Calculated properties

[r2SCAN+rVV10] Pm-3m LaCd(110) on Pnma CaZrO3(010), fit 2: d_min (film–substrate) = 2.36 Å, interfacial dipole energy = 0.945 eV
[r2SCAN+rVV10] SiO₂(110) (I4̄2d) deposited on rhombohedral Bi₂Se₃(0001): d_min (film–substrate) = 2.08 Å
[r2SCAN+rVV10] bcc K(110) deposited on monoclinic HfSe₃(001): d_min (film–substrate) = 3.16 Å, interfacial dipole energy = -2.61 eV
[r2SCAN+rVV10] Cmcm InPO4(001) on P63/mmc WSe2(0001): d_min (film–substrate) = 2.78 Å